Computed values

Pd2MnAl in P4/mmm / r²SCAN / cell volume V: 58.24 Å³ / number of formula units Z: 1
α-Ta5Si3 / SCAN / unit cell volume (Z = 4): 497.9 Å³ / volume per atom: 15.56 Å³
B19 TiPt in Pmma / LDA / volume of the unit cell: 59.08 Å³ / number of atoms in the cell: 4
Ca2Pd3AuSb4 in P-4m2 / r²SCAN / cell volume (10 atoms): 230.8 Å³
TeCl2 in P42/mnm / rev-vdW-DF2 / volume of the unit cell (Z = 2): 227.6 Å³
HfZr3O in Pm-3m / HSE / cell volume V (5 atoms): 92.62 Å³
LaCeO2Te in I4mm / GGA-PBE / cell volume V: 219.5 Å³ / number of formula units Z: 2
LiCa2Zn2P3 in P6_3/mmc / r²SCAN / unit cell volume: 305.0 Å³ / number of atoms in the cell: 16